Crystal  Symmetry  Functional  Result
Y4Ni3RuSi4  P-4m2  r2SCAN meta-GGA  electrons per atom (filled shells, Si 3p) 3.1; band centre from the Fermi level (filled shells, Si 3p) -3.25 eV
VOSe  P3m1  r2SCAN+rVV10  electrons per atom (filled shells, V 3d) 3.3; band centre from the Fermi level (filled shells, V 3d) -3.00 eV; electrons per atom (filled shells, O 2p) 4.9; band centre from the Fermi level (filled shells, O 2p) -5.56 eV; electrons per atom (filled shells, Se 4p) 4.2; band centre from the Fermi level (filled shells, Se 4p) -3.42 eV
VNi3Pt6  P21/m  r2SCAN meta-GGA  electrons per atom (filled shells, V 3d) 3.8; band centre from the Fermi level (filled shells, V 3d) -2.45 eV; electrons per atom (filled shells, Ni 3d) 8.7; band centre from the Fermi level (filled shells, Ni 3d) -2.12 eV; electrons per atom (filled shells, Pt 5d) 9.0; band centre from the Fermi level (filled shells, Pt 5d) -3.83 eV
Mo2MnGaN  P4/mmm  r2SCAN meta-GGA  electrons per atom (filled shells, Ga 4p) 2.3; band centre from the Fermi level (filled shells, Ga 4p) -3.46 eV; electrons per atom (filled shells, N 2p) 4.1; band centre from the Fermi level (filled shells, N 2p) -6.76 eV
GaZnPr  P6₃/mmc  r2SCAN meta-GGA  electrons per atom (filled shells, Ga 4p) 2.8; band centre from the Fermi level (filled shells, Ga 4p) -1.71 eV
CuRb₄CsSb₂  R3̄m  r2SCAN+rVV10  electrons per atom (filled shells, Sb 5s) 1.7; band centre from the valence band top (filled shells, Sb 5s) -7.94 eV; electrons per atom (filled shells, Sb 5p) 4.7; band centre from the valence band top (filled shells, Sb 5p) -0.94 eV
C₁₅H₁₂BrNO  P2₁  r2SCAN+rVV10  electrons per atom (filled shells, C 2p) 2.7; band centre from the valence band top (filled shells, C 2p) -5.17 eV; electrons per atom (filled shells, H 1s) 0.7; band centre from the valence band top (filled shells, H 1s) -6.43 eV; electrons per atom (filled shells, O 2p) 4.6; band centre from the valence band top (filled shells, O 2p) -3.37 eV
BiNbTi₆  Amm2  r2SCAN meta-GGA  electrons per atom (filled shells, Bi 6p) 3.8; band centre from the Fermi level (filled shells, Bi 6p) -3.93 eV